## MnTbLiN₂ (P3m1)
DFT (r2SCAN) results
remark: 4f moments left out
total magnetic moment: 0.00 μB/formula unit

## MgNaN (R3m)
r²SCAN+rVV10 results
total magnetic moment: 0.00 μB/formula unit

## K₆Te₅ (R3m)
DFT (PBE) results
total magnetic moment: 0.00 μB/formula unit

## MnMgSe₂ (P4̄m2)
LDA (VWN) results
remark: other calculations of this phase find no net moment
total magnetic moment: 5.0 μB/formula unit

## Ag₂Mo₆Ta₆Mg₄C₉ (C2/m)
r²SCAN-L results
total magnetic moment: 0.00 μB/formula unit

## GaMoGe (P3₂12)
DFT (r2SCAN) results
total magnetic moment: 0.00 μB/formula unit

## GaLiAsCl₇ (P6₃mc)
r²SCAN+D4 results
total magnetic moment: 0.00 μB/formula unit

## BaRuNi3O8 (R-3m)
DFT (r2SCAN) results
remark: another spin order may be lower
total magnetic moment: 5.91 μB/formula unit

## SrNa₈ (I4/mmm)
DFT (r2SCAN) results
total magnetic moment: 0.00 μB/formula unit

## SbSe₂ (P3̄m1)
r²SCAN+rVV10 results
total magnetic moment: 0.00 μB/formula unit

## FeCuSb (P4/nmm)
DFT (LDA) results
total magnetic moment: 2.19 μB/formula unit

## nickelskutterudite (NiAs₃) (Im3̄)
DFT (r2SCAN) results
total magnetic moment: 0.00 μB/formula unit

## GaCoFe₃ (Cm)
DFT (r2SCAN) results
total magnetic moment: 9.53 μB/formula unit

## In2AsS (P4/mmm)
r²SCANh results
total magnetic moment: 0.00 μB/formula unit

## Al2SiS (I-42d)
DFT (r2SCAN) results
total magnetic moment: 0.00 μB/formula unit

## Zr₂ScSb (Cmcm)
DFT (r2SCAN) results
total magnetic moment: 0.00 μB/formula unit

## Sr(OH)I (Pnma)
DFT (r2SCAN) results
total magnetic moment: 0.00 μB/formula unit

## Ti₄Zr₃ (P6₃/m)
DFT (r2SCAN) results
total magnetic moment: 0.00 μB/formula unit

## ScBi₁₅O₂₄ (Pm)
DFT (r2SCAN) results
total magnetic moment: 0.00 μB/formula unit

## CuNi₂Co (P4/mmm)
DFT (r2SCAN) results
total magnetic moment: 3.10 μB/formula unit

## Cr₃PO₇ (R3m)
hybrid DFT (HSE06) results
remark: another spin order may be lower
total magnetic moment: 9.00 μB/formula unit

## NbFeO₄ (C2/m)
r²SCAN+rVV10 results
total magnetic moment: 0.00 μB/formula unit

## Au₅RbCs₄ (Cmcm)
DFT (r2SCAN) results
total magnetic moment: 0.00 μB/formula unit

## PbMn₄Nb (F4̄3m)
DFT (LDA) results
remark: another spin order may be lower
total magnetic moment: 2.64 μB/formula unit

## Sn₂TlF₇ (P312)
r²SCAN+rVV10 results
total magnetic moment: 0.00 μB/formula unit

## ilmenite-type MnNiO₃ (R3̄)
r²SCAN+U results
total magnetic moment: 1.0 μB/formula unit

## Cr₂ZnO₄ (Fd3̄m)
DFT (PBE) results
total magnetic moment: 0.00 μB/formula unit

## In₅PdLa (P4/mmm)
DFT (PBEsol) results
total magnetic moment: 0.00 μB/formula unit

## MoNb₆B₈C₃ (P3̄m1)
DFT (r2SCAN) results
total magnetic moment: 0.00 μB/formula unit

## SbAs₃O₆ (P2₁2₁2₁)
r²SCAN+rVV10 results
total magnetic moment: 0.00 μB/formula unit

## V₂Mn₄O₉ (P3̄c1)
DFT (r2SCAN) results
total magnetic moment: 0.00 μB/formula unit

## Ag₂PdMo (P1̄)
DFT (r2SCAN) results
total magnetic moment: 0.00 μB/formula unit